{"compound": "cubic CdSiO₃", "space_group": "Pm-3m, no. 221", "method": "HSE06", "volume of the conventional unit cell [Å³]": 45.62, "number of formula units Z": 1, "volume per atom [Å³]": 9.123}
{"compound": "tetragonal LuSnSe", "space_group": "P4/nmm, no. 129", "method": "rev-vdW-DF2", "volume of the conventional unit cell (Z = 2) [Å³]": 144.7}
{"compound": "NiIr4", "space_group": "I4/mmm", "method": "r2SCAN", "volume of the conventional unit cell [Å³]": 134.9, "number of formula units Z": 2, "volume per atom [Å³]": 13.49}
{"compound": "orthorhombic TaVNi₂B₆", "space_group": "Amm2, no. 38", "method": "r2SCAN", "volume of the conventional unit cell [Å³]": 166.6, "number of atoms in the cell": 20}
{"compound": "hexagonal PuF₃", "space_group": "P6₃/mmc, no. 194", "method": "MACE-MPA-0 (machine-learned potential)", "volume of the conventional unit cell [Å³]": 106.7, "number of formula units Z": 2}
{"compound": "rock-salt PbSe", "space_group": "Fm-3m, no. 225", "method": "MS2", "volume of the conventional unit cell [Å³]": 231.2, "number of formula units Z": 4, "volume per atom [Å³]": 28.89}
{"compound": "sulvanite-type Cu₃NbSe₄", "method": "BLYP", "volume of the conventional unit cell [Å³]": 204.3, "number of atoms in the cell": 8}
{"compound": "rhombohedral Y₃Au₂Al₇", "space_group": "R-3m, no. 166", "method": "r2SCAN", "volume of the conventional unit cell (hexagonal axes) [Å³]": 693.4, "number of atoms in the cell": 36}